Formula, Symmetry, System, Functional, Remark, FWHM at 300 K of the luminescence from hole capture by a centre of charge 0 [eV]
orthorhombic PdLi2O2, Immm, Zn_Li center, r2SCAN with HSE06 band edges, further charges may be stable, 0.59